First-principles data

Task: estimate the DFT-LDA result for the (010) surface of Rb2AgCl7 (C2/m) (13.7 Å film) (remark: doubtful: it includes the strain energy of another functional's geometry).
Answer: specific surface energy 0.24 J m⁻²

Task: estimate the r²SCAN+D3(BJ)-ATM result for the (110) facet of Ga2SiS (I-42d) (7.8 Å thick layer).
Answer: specific surface energy 0.87 J m⁻²